cubic ZnMnIn2F6 in Fm-3m, cubic by r²SCAN+U => number of 3d electrons per zinc atom in filled states 10, occupied Zn 3d band centre relative to the VBM -4.74 eV, number of 3d electrons per manganese atom in filled states 5.1, occupied Mn 3d band centre relative to the VBM -1.97 eV, number of 5s electrons per indium atom in filled states 1.9, occupied In 5s band centre relative to the VBM -1.36 eV
β-ZrI2 by r²SCAN+SOC (remark: The undoped crystal's own electrons and holes change the coefficient by 10 μV/K or more up to 10¹⁸ per cm³ at 300 K, up to 10²⁰ at 600 K and up to 10²⁰ at 900 K, and the second set's often at heavier doping and lower temperature too. Those values, of which some even have their sign reversed, hang on the gap, and on giving electrons and holes the same relaxation time. r2SCAN usually makes a gap too narrow. HSE06 gives these bands a gap of 0.65 eV) => intrinsic c-axis thermopower at 300 K 625 μV/K, intrinsic c-axis thermopower at 600 K 376 μV/K, intrinsic c-axis thermopower at 900 K 288 μV/K
monoclinic Sm2AlGe6 in C2/m, monoclinic by DFT (r2SCAN) => 46 component of the elastic stiffness tensor in Voigt notation 0.6 GPa
Ca/BP(110) stack by r²SCAN with HSE06 band edges (remark: this method failed a lab check: a barrier's change between two contacts on one III–V crystal; this method failed a lab check: a barrier's change between two nitrides or other such compounds on Si or Ge) => n-type barrier height 1.29 eV, p-type barrier height 0.653 eV
triclinic BaCu2GeS3Se in P1, triclinic, under biaxial strain of -2% in the (100) plane by r²SCAN+D3(BJ) => strain energy 3.575 meV atom⁻¹, mean in-plane stress σ∥ (positive = tensile) -1.526 GPa
CaGeO3 in I41/a by DFT (r2SCAN) (remark: without LO-TO splitting) => highest-frequency Γ mode without LO–TO splitting 821 cm⁻¹
monoclinic ZrMo2O8 in C2/c, monoclinic, uniaxially strained by -2.4% along [010] by DFT-PBEsol => lowest zone-center optical phonon frequency (negative if imaginary) 58.40 cm⁻¹, ⟨ε∞⟩ 5.061, directionally averaged long-wavelength refractive index 2.250
rhombohedral Na4OsH6 in R-3c, rhombohedral, evaluated at temperature T = 300 K by DFT (r2SCAN) => phonon frequency below which 50% of the heat is carried 46 cm⁻¹, phonon frequency below which 90% of the heat is carried 103 cm⁻¹
tetragonal Fe5Pt3 in I-4m2, tetragonal by MACE-MPA-0 (machine-learned potential) => volume 13.6 Å³/atom
TaAs(103) [I41md] contact to Bi4Ge3O12(110) [I-43d] by r²SCAN+rVV10 with HSE06 band edges (remark: this method failed a lab check: a barrier's change between two metals on one substrate) => p-type barrier height 2.84 eV
cubic NaTl3F6 in Fm-3m, cubic by DFT (r2SCAN) => E above hull 0.0 meV atom⁻¹, E_coh 3.47 eV per atom, mass per unit volume 7.38 g/cm³, ΔEf with SOC -2.156 eV per atom
Fm-3m Ir(110) on P4/mmm TiAl(110) by r²SCAN+rVV10 => W_sep 5.74 J m-2, shortest interfacial contact distance 2.36 Å, CPD 0.843 eV
amorphous Hf65Pb25Si10 oxide by r²SCAN+rVV10 (remark: a learned potential made the glass; this method failed its lab check; its conductivities tend to be low) => thermal conductivity at 100 K from Allen-Feldman theory 0.306 W/m·K, thermal conductivity at 150 K from Allen-Feldman theory 0.415 W/m·K, thermal conductivity at 200 K from Allen-Feldman theory 0.499 W/m·K, thermal conductivity at 250 K from Allen-Feldman theory 0.559 W/m·K, thermal conductivity at 400 K from Allen-Feldman theory 0.656 W/m·K, thermal conductivity at 500 K from Allen-Feldman theory 0.686 W/m·K
AlSb–GaSb heterointerface on InAs(110) by HSE06+SOC => conduction-band offset (GaSb minus AlSb) -0.319 eV, valence-band offset (AlSb minus GaSb) -0.424 eV, computed band gap Eg of AlSb 1.362 eV, computed band gap Eg of GaSb 0.619 eV; vs expt.: the interface of GaSb with AlSb: conduction band offset 0.487 eV (AlSb's edge is the higher, 300 K), valence band offset 0.4 eV (in size)
monoclinic HfZrSeS5 in Pm, monoclinic by DFT (r2SCAN) (remark: signs depend on the cell's orientation) => second-order nonlinear coefficient d11 -97.3 pm/V, second-order nonlinear coefficient d31 5.59 pm/V, second-order nonlinear coefficient d12 -5.52 pm/V, second-order nonlinear coefficient d33 -5.19 pm/V, second-order nonlinear coefficient d13 4.11 pm/V, second-order nonlinear coefficient d32 -2.03 pm/V
Ga3AlPAs3 in R3m, -1.2% biaxial strain in the (11-20) plane by DFT (r2SCAN) (remark: without LO-TO splitting) => highest-frequency Γ mode without LO–TO splitting 394 cm⁻¹
hexagonal Ti2PtPdGa2 in P-6m2, hexagonal by DFT (LDA) => mean density of states in a window of roughly ±0.2 eV centred on EF 0.646 states/eV per atom
rhombohedral Zr3Cu2Zn7 in R-3m, rhombohedral by DFT (r2SCAN) => Drude plasma energy ħΩ_p 3.88 eV, √⟨v_F²⟩ 4.48 ×10⁵ m/s, λ × ρ0 15.7 ×10⁻¹⁶ Ω m², ħω_p,min 3.54 eV, highest plasma frequency ωp in any direction 4.04 eV, electrical resistivity times electron mean free path (ρ·λ) for transport along the best axis 14.5 ×10⁻¹⁶ Ω m²
orthorhombic RhTe5 in Cmmm, orthorhombic by r²SCAN+rVV10 => width of the energy range where the principal components of Re ε differ in sign 0.42 eV, avg. Im ε_inter for λ from 800 to 2500 nm 49
perovskite SrTaO2N in I4/mcm, tetragonal by DFT (r2SCAN) => Pugh's ductility index (B/G) 1.48, longitudinal sound velocity 6.80 km/s, S-wave velocity VS 4.05 km/s, vm 4.49 km/s, θD 569 K, κL,min 1.5 W/m·K
rhombohedral Hg2Zn3S5 in R3m, rhombohedral, uniaxially strained by -3% along [1-100] by Stillinger-Weber (force field) => strain energy 4.926 meV atom⁻¹, σ (uniaxial, tension positive) -2.193 GPa
HfNi12Zn2Ga in P4/mmm by DFT (r2SCAN) => net magnetization 0.24 μB per atom
orthorhombic Mg2MnRuAs2 in Ibam, orthorhombic by DFT (r2SCAN) => DOS at EF 0.31 per eV per atom
hexagonal LaPdAl in P-6m2, hexagonal by PBEsol+DMFT => max. long-lived d moment (PM state) 0.008 μ_B, highest instantaneous on-site magnetic moment of the d electrons 0.712 μ_B, mass enhancement factor 1.004